Calculated properties

Within PBEsol, thallium indium sulfide (R3m) is found to have a cell volume (hexagonal axes, 12 atoms) of 280.7 Å³.
Within r²SCAN, BaLaGe₃ (I4̄2d) is found to have a volume of the conventional unit cell (Z = 8) of 1163 Å³ and a volume per atom of 29.07 Å³.